monoclinic rubidium lead cadmium sulfide Rb2PbCd2S4 [C2/m]
functional: r2SCAN meta-GGA
volume of the conventional unit cell (18 atoms): 515.8 Å³

tetragonal intermetallic Ti3NbRu2 [P4/mmm]
functional: HSE06 hybrid DFT
volume of the conventional unit cell: 91.94 Å³
number of atoms in the cell: 6

tetragonal Hg5S4Te [I-4]
functional: DFT-LDA
volume of the conventional unit cell: 533.1 Å³
number of atoms in the cell: 20

tetragonal lithium beryllium arsenide LiBeAs [P4/nmm]
functional: r2SCAN meta-GGA
volume of the conventional unit cell: 86.76 Å³
number of formula units Z: 2
volume per atom: 14.46 Å³

BaYAgSe3 [Cmcm]
functional: HSEsol
volume of the conventional unit cell (Z = 4): 627.1 Å³

orthorhombic magnesium copper oxide MgCu2O4 [Pmna]
functional: PBEsol+U
volume of the conventional unit cell (Z = 2): 143.3 Å³

hexagonal scandium tin arsenide Sc6Sn2As [P-62m]
functional: HSE06 hybrid DFT
volume of the conventional unit cell: 200.0 Å³
number of atoms in the cell: 9
volume per atom: 22.23 Å³

orthorhombic intermetallic Ag4Ni [Fmmm]
functional: EAM (force field)
volume of the conventional unit cell (20 atoms): 322.5 Å³

monoclinic intermetallic CoFe [P21/m]
functional: GGA-PBE
volume of the conventional unit cell (Z = 2): 45.56 Å³
volume per atom: 11.39 Å³

Hf2MoSe3Te3 [P3m1]
functional: rev-vdW-DF2
volume of the conventional unit cell (Z = 1): 228.6 Å³

Y4IrAg3 [R-3m]
functional: r2SCAN meta-GGA
volume of the conventional unit cell (hexagonal axes, 24 atoms): 545.3 Å³

hexagonal sodium indium oxide NaInO2 [P63/mmc]
functional: GGA-PBEsol
volume of the conventional unit cell: 121.5 Å³
number of atoms in the cell: 8

cubic rubidium calcium rhodium fluoride RbCaRhF6 [F-43m]
functional: PET-MAD-S 1.6 (machine-learned potential)
volume of the conventional unit cell (Z = 4): 504.2 Å³

NaSbS2 [R-3m]
functional: r2SCAN meta-GGA
volume of the conventional unit cell (hexagonal axes): 273.8 Å³
number of formula units Z: 3
volume per atom: 22.82 Å³

triclinic intermetallic WRh [P-1]
functional: r2SCAN meta-GGA
volume of the conventional unit cell: 58.48 Å³
number of formula units Z: 2
volume per atom: 14.62 Å³

tetragonal intermetallic FeCo3PdNi3 [P-4m2]
functional: EAM (force field)
volume of the conventional unit cell (8 atoms): 93.23 Å³

orthorhombic SbO2 [Pna21]
functional: GGA-PBE
volume of the conventional unit cell (24 atoms): 336.7 Å³

half-Heusler ErPdSb
functional: MACE-MPA-0 (machine-learned potential)
volume of the conventional unit cell (Z = 4): 282.0 Å³

hexagonal Nb3Mo3Ge2Si [P-62m]
functional: DFT-LDA
volume of the conventional unit cell: 138.1 Å³
number of formula units Z: 1

orthorhombic SnGeSe2 [Pmn21]
functional: rev-vdW-DF2
volume of the conventional unit cell: 202.9 Å³
number of formula units Z: 2

Mn4Hg2S5Se [P3m1]
functional: GGA-PBEsol
volume of the conventional unit cell (12 atoms): 277.6 Å³

tetragonal LuNi2B2C [I4/mmm]
functional: SevenNet-l3i5 (machine-learned potential)
volume of the conventional unit cell (Z = 2): 126.8 Å³

cubic Sr16MgGe14ReO48 [Fm-3m]
functional: r2SCANh
volume of the conventional unit cell (Z = 4): 3546 Å³

monoclinic palladium arsenide Pd5As [C2/m]
functional: r2SCAN meta-GGA
volume of the conventional unit cell: 362.6 Å³
number of atoms in the cell: 24

rhombohedral MoGeO2 [R-3m]
functional: GGA-PBEsol
volume of the conventional unit cell (hexagonal axes): 140.2 Å³
number of formula units Z: 3
volume per atom: 11.68 Å³

trigonal IrTeBr [P-3m1]
functional: r2SCAN meta-GGA
volume of the conventional unit cell: 161.3 Å³
number of atoms in the cell: 6
volume per atom: 26.89 Å³

monoclinic Ca5(BO3)3F [Cm]
functional: r2SCANh
volume of the conventional unit cell: 450.4 Å³
number of formula units Z: 2

tetragonal tin hafnium oxide SnHfO4 [I41md]
functional: SevenNet-0 (machine-learned potential)
volume of the conventional unit cell (24 atoms): 304.9 Å³

rhombohedral Cd3S2Te [R3m]
functional: r2SCAN meta-GGA
volume of the conventional unit cell (hexagonal axes, 18 atoms): 512.0 Å³
volume per atom: 28.45 Å³

Mg6HfO8 [Fm-3m]
functional: optB88-vdW
volume of the conventional unit cell (Z = 4): 634.0 Å³

rock-salt PbTe [Fm-3m]
functional: CHGNet 0.3.0 (machine-learned potential)
volume of the conventional unit cell (Z = 4): 284.2 Å³
volume per atom: 35.52 Å³

Hf4Ga2C3 [P-3m1]
functional: r2SCAN meta-GGA
volume of the conventional unit cell: 134.6 Å³
number of atoms in the cell: 9